crystal; space group; method; energy above the ground-state hull [meV/atom]; atomisation energy per atom [eV/atom]; mass density [g/cm³]; ΔH_f (incl. SOC) [eV/atom]
MnAl2Te4; I-42m; r²SCAN+rVV10; 10; 3.53; 4.70; -0.529